According to GGA-PBEsol, V3Cr (Fm-3m) has a lowest zone-center optical phonon frequency (negative if imaginary) of 252.8 cm⁻¹. According to r2SCAN meta-GGA, Ba3Nb4O12 (I4/mmm) has a crystal density of 6.10 g/cm³, a signed distance to the hull of all other phases (positive above) of 7 meV/atom, a cohesive energy E_c of 6.59 eV atom⁻¹ and a density of states at the Fermi level of 0.20 per eV per atom. At the r²SCAN, of the electrons alone, at long wavelengths level, monoclinic rubidium mercury telluride Rb₂HgTe₂ (No. 12) shows a birefringence magnitude of 0.557 and a refractive index of 2.044. At the GGA-PBEsol level, WC-type MoN (P-6m2) shows a DOS within ~0.2 eV of E_F of 0.527 states/eV per atom and an avg. Fermi velocity v_F of 6.449 10⁵ m/s. At the r2SCAN meta-GGA level, a neutral oxygen vacancy (V_O) in M'-yttrium orthotantalate shows a change in total supercell magnetisation on introducing a vacancy of 0.00 Bohr magnetons. According to the study of adsorption in HSE06 (starting from r²SCAN's structures), the (111) surface of tetragonal RhAuZn₂ intermetallic (No. 123) has a carbon adsorption energy calculated with the HSE06 hybrid functional of 4.21 eV, a HSE06 adsorption energy of CH₃ of 0.82 eV and a HSE06-calculated ΔE_C* − ΔE_CH₃* of 3.40 eV. At the GGA-PBEsol level, rhombohedral hafnium zirconium carbide HfZrC (No. 160) shows a K_0 of 137 GPa. According to r2SCAN meta-GGA, YbZnIn (P63/mmc) has a crystal density of 8.64 g/cm³, a signed distance to the hull of all other phases (positive above) of 6 meV/atom, a cohesive energy E_c of 2.44 eV atom⁻¹ and a density of states at the Fermi level of 0.69 per eV per atom.